Calculated properties

- Cu3TaSe2S2 (Cmm2, orthorhombic): DFT (r2SCAN) unit cell volume (16 atoms) 347.9 Å³
- HfZrSi4 (Amm2, orthorhombic): DFT (PBE) unit-cell volume 199.2 Å³, number of formula units Z 2
- Co3PtNi2 (P2/m, monoclinic): DFT (r2SCAN) conventional cell volume 70.00 Å³, number of formula units Z 1, volume per atom 11.67 Å³
- W3PtS6Se2 (C2/m, monoclinic): rev-vdW-DF2 unit cell volume (Z = 2) 463.5 Å³
- Na5Cr2Nb3O10 (R3m, rhombohedral): DFT (r2SCAN) unit-cell volume (hexagonal axes, Z = 3) 639.0 Å³
- MoWTe4 (P-6m2): DFT (LDA) conventional cell volume 144.9 Å³, number of atoms in the cell 6
- K4Na3AgCl8 (R-3m, rhombohedral): r2SCAN+rVV10 cell volume V (hexagonal axes) 1221 Å³, number of atoms in the cell 48
- InGaSe3 (P6_3/mmc, hexagonal): DFT (r2SCAN) volume of the unit cell 248.9 Å³, number of atoms in the cell 10
- Al (aluminum): DFT (LDA) unit-cell volume 62.54 Å³, number of atoms in the cell 4
- GaAlSi4As2 (P6_3mc, hexagonal): r2SCAN+rVV10 volume of the unit cell 341.0 Å³, number of formula units Z 2
- La16ReO16Se3S8 (Cm, monoclinic): DFT (r2SCAN) unit cell volume (88 atoms) 1834 Å³, volume per atom 20.84 Å³
- Sr2HfSnO6 (P4/mmm, tetragonal): SevenNet-0 (machine-learned potential) unit cell volume (Z = 1) 140.5 Å³
- ZrSiTe (zirconium silicon telluride) (P4/nmm, tetragonal): DFT (PBE) cell volume V 139.9 Å³, number of atoms in the cell 6, volume per atom 23.31 Å³
- HgGa2O4 (Fd-3m, cubic): DFT (r2SCAN) cell volume 656.9 Å³, number of atoms in the cell 56
- BaAl2 (Fd-3m, cubic): DFT (r2SCAN) cell volume 616.5 Å³, number of atoms in the cell 24
- molybdenum(VI) oxide-II: DFT (LDA) unit-cell volume 95.02 Å³, number of atoms in the cell 8
- Rb2U3Se8 (C2/m, monoclinic): r2SCAN+rVV10 volume of the unit cell (Z = 2) 928.7 Å³
- Cr (Im-3m): AM05 unit cell volume (2 atoms) 22.29 Å³, volume per atom 11.14 Å³
- Co2Al2PbSi (Imma, orthorhombic): MACE-MPA-0 (machine-learned potential) cell volume V 378.1 Å³, number of formula units Z 4, volume per atom 15.75 Å³
- Ti2NbCo6Ga3 (Immm, orthorhombic): DFT (PBEsol) unit-cell volume 292.6 Å³, number of formula units Z 2
- Bi2SSeCl2 (Cm, monoclinic): PET-OMAD-S+D3(BJ) (machine-learned potential) unit-cell volume 320.1 Å³, number of formula units Z 2, volume per atom 26.67 Å³
- TiPt3 (Pmmn): MACE-MPA-0 (machine-learned potential) unit-cell volume 123.5 Å³, number of formula units Z 2
- Ti4Cr3N7 (C2/m, monoclinic): DFT (PBEsol) volume of the unit cell (Z = 2) 250.0 Å³, volume per atom 8.930 Å³
- BaAu3GaS4 (P2_12_12_1, orthorhombic): DFT (r2SCAN) cell volume (Z = 4) 927.7 Å³, volume per atom 25.77 Å³